DFT results

Calculations on Ba2Sr2Ga12AlIn3 (No. 107) with DFT-r2SCAN yield a volume of the conventional unit cell (40 atoms) of 935.9 Å³.
With DFT-PBEsol, we obtain for Cs2AgCoI4Cl2 (C2/m) a volume of the conventional unit cell (Z = 2) of 688.4 Å³.